crystal  symmetry  method  spin contribution to the Co magnetic moment [μ_B]
Al5Co2  P63/mmc  AM05  0.00
stannite-type copper cobalt tin sulphide  -  PBEsol  1.76